Calculated properties

SrLa2O4 in Fd-3m by r2SCAN+rVV10 → unit cell volume (56 atoms) 1089 Å³, volume per atom 19.45 Å³
C4 Hf3 U1 in Pmmm by DFT (r2SCAN) → unit cell volume 106.0 Å³, number of formula units Z 1, volume per atom 13.25 Å³
C$_7$H$_6$CuIN$_4$ in C2 by r2SCAN+rVV10 → unit cell volume (76 atoms) 902.1 Å³
I1 In3 O4 in P4/mmm by DFT (PBEsol) → unit cell volume 132.0 Å³, number of atoms in the cell 8
Au2 In4 Pd1 in R-3m by r2SCAN+rVV10 → unit cell volume (hexagonal axes) 460.9 Å³, number of formula units Z 3
Co2RuPtCu4 in P4mm by DFT (PBE) → unit cell volume 100.0 Å³, number of atoms in the cell 8, volume per atom 12.50 Å³
Tm2Te3 in Fddd by r2SCAN+rVV10 → unit cell volume (Z = 16) 2642 Å³
Bi3 Cs3 Se8 U1 in R-3m by r2SCAN+rVV10 → unit cell volume (hexagonal axes, Z = 3) 1587 Å³
Mg1 Pd5 in R32 by EAM (force field) → unit cell volume (hexagonal axes) 280.8 Å³, number of formula units Z 3, volume per atom 15.60 Å³
Be4 Mg1 Ni2 in I4/mmm by DFT (r2SCAN) → unit cell volume (Z = 2) 141.3 Å³
Ti3Ir in Fm-3m by hybrid DFT (HSE06) (remark: not the ground state) → unit cell volume 250.3 Å³, number of atoms in the cell 16
Ge1 Mg2 N4 Sn1 in Pc by PET-OMat-S (machine-learned potential) → unit cell volume (16 atoms) 211.2 Å³